Crystal & Space group & Method & Result \\
\hline
ThIrAl & P$\bar{6}$2m & DFT (r2SCAN) & volumetric mass density 12.10 g/cm^3; E$_{hull}$ (compound itself excluded from the hull) -71 meV atom⁻¹; energy of cohesion 6.58 eV/atom; total DOS at the Fermi energy 0.52 per eV per atom \\
HgIBr & Cmc2$_{1}$ & DFT-PBE & volumetric mass density 4.97 g/cm^3; E$_{hull}$ (compound itself excluded from the hull) 8 meV atom⁻¹; energy of cohesion 1.35 eV/atom \\
LaPt$_{6}$B$_{2}$ & P6/mmm & DFT (r2SCAN) & volumetric mass density 14.54 g/cm^3; E$_{hull}$ (compound itself excluded from the hull) -74 meV atom⁻¹; energy of cohesion 6.36 eV/atom; total DOS at the Fermi energy 0.30 per eV per atom \\
LiMoF$_{4}$ & C2/m & DFT (r2SCAN) & volumetric mass density 4.01 g/cm^3; E$_{hull}$ (compound itself excluded from the hull) 24 meV atom⁻¹; energy of cohesion 4.56 eV/atom \\